First-principles data

Task: estimate the DFT (PBEsol) result for AuAlPt2F12 (space group P-1).
Answer: unit-cell volume (16 atoms) 213.3 Å³ and volume per atom 13.33 Å³

Task: estimate the PET-OMat-S (machine-learned potential) result for ScZnInO4 (space group R3m).
Answer: unit-cell volume (hexagonal axes) 274.7 Å³ and number of atoms in the cell 21

Task: estimate the DFT (PBEsol) result for Al2InNP2 (space group Pm).
Answer: unit-cell volume (Z = 2) 217.8 Å³

Q: What does r2SCAN meta-GGA give for LaMg7Al5 (space group Imm2)?
A: The unit-cell volume is 544.2 Å³ and the number of formula units Z is 2.

Task: estimate the r2SCAN meta-GGA result for Ga2NbO5 (space group Pc).
Answer: unit-cell volume 753.9 Å³ and number of formula units Z 8

Task: estimate the PET-OMat-S (machine-learned potential) result for L12 TiRh3.
Answer: unit-cell volume 56.92 Å³ and number of atoms in the cell 4

Task: estimate the PET-MAD-S 1.6+D3(BJ) (machine-learned potential) result for Y4Se3SCl4 (space group Fmm2).
Answer: unit-cell volume (48 atoms) 1352 Å³

Q: What does r2SCAN meta-GGA give for Pd4Te3 (space group I-43d)?
A: The unit-cell volume is 561.4 Å³ and the number of formula units Z is 4.

Task: estimate the DFT (PBEsol) result for Mg2IrSi2 (space group P4/mbm).
Answer: unit-cell volume 159.9 Å³, number of atoms in the cell 10 and volume per atom 15.99 Å³

Task: estimate the AM05 result for Ag2Mg2CS (space group P4mm).
Answer: unit-cell volume 105.6 Å³ and number of formula units Z 1

Task: estimate the PET-OMat-S (machine-learned potential) result for Y2B (space group R-3m).
Answer: unit-cell volume (hexagonal axes) 233.5 Å³ and number of atoms in the cell 9

Q: What does PET-OMAD-S (machine-learned potential) give for epsilon-Ti2N?
A: The unit-cell volume (Z = 2) is 72.11 Å³.

Q: What does MACE-MPA-0+D3(BJ) (machine-learned potential) give for Ac2SiI2 (space group P-3m1)?
A: The unit-cell volume is 188.0 Å³ and the number of atoms in the cell is 5.

Task: estimate the r2SCAN meta-GGA result for NaAgGa2O4 (space group I-4).
Answer: unit-cell volume (Z = 2) 212.0 Å³

Task: estimate the DFT (PBEsol) result for TiNbRu2 (space group Fm-3m).
Answer: unit-cell volume (Z = 4) 236.8 Å³

Task: estimate the DFT-LDA result for CuInI3Br (space group Cm).
Answer: unit-cell volume 366.0 Å³, number of formula units Z 2 and volume per atom 30.50 Å³

Task: estimate the r2SCAN meta-GGA result for V3CAs (space group Pnma).
Answer: unit-cell volume 242.8 Å³ and number of atoms in the cell 20

Q: What does PET-OMat-S (machine-learned potential) give for rutile PdF2 (space group P4_2/mnm)?
A: The unit-cell volume is 86.23 Å³ and the number of formula units Z is 2.

Q: What does r2SCAN meta-GGA give for Pb2ZnReO6 (space group I4/m)?
A: The unit-cell volume is 254.2 Å³ and the number of atoms in the cell is 20.

Q: What does HSE06 hybrid DFT give for CrN2 (space group P6_3/mmc)?
A: The unit-cell volume (Z = 2) is 45.52 Å³.

Q: What does SevenNet-0 (machine-learned potential) give for SrSnNb2O8 (space group C2/m)?
A: The unit-cell volume is 416.0 Å³ and the number of formula units Z is 2.

Q: What does PET-OMat-S (machine-learned potential) give for ZrSnTe (space group P4/nmm)?
A: The unit-cell volume is 148.2 Å³ and the number of formula units Z is 2.

Q: What does HSE06 hybrid DFT give for Ac3AlO6 (space group Cmc2_1)?
A: The unit-cell volume is 680.0 Å³ and the number of atoms in the cell is 40.

Q: What does DFT (PBE) give for cubic SrRuO3 (space group Pm-3m)?
A: The unit-cell volume (Z = 1) is 62.63 Å³.

Task: estimate the HSE06+D3(BJ) result for VSnS2Se2 (space group P-3m1).
Answer: unit-cell volume (6 atoms) 124.1 Å³

Task: estimate the PET-OMAD-S (machine-learned potential) result for In5CP4 (space group I4/m).
Answer: unit-cell volume (Z = 2) 379.4 Å³ and volume per atom 18.97 Å³

Task: estimate the PET-OMat-S (machine-learned potential) result for ScBi2FeO6 (space group R3).
Answer: unit-cell volume (hexagonal axes, Z = 3) 403.9 Å³ and volume per atom 13.46 Å³

Q: What does DFT (PBE) give for NaSbSTe (space group Pmm2)?
A: The unit-cell volume is 327.5 Å³ and the number of formula units Z is 3.

Q: What does PET-OMat-S (machine-learned potential) give for La5As4Bi (space group I4/mmm)?
A: The unit-cell volume is 623.6 Å³ and the number of atoms in the cell is 20.

Task: estimate the DFT (PBEsol) result for TaNb3P3N (space group Cm).
Answer: unit-cell volume 228.8 Å³ and number of formula units Z 2

Task: estimate the DFT (PBEsol) result for Zr2WNi (space group P4/mmm).
Answer: unit-cell volume 68.53 Å³ and number of formula units Z 1

Q: What does r2SCAN+U give for CaCr2O4 (space group P21/m)?
A: The unit-cell volume (14 atoms) is 163.8 Å³ and the volume per atom is 11.70 Å³.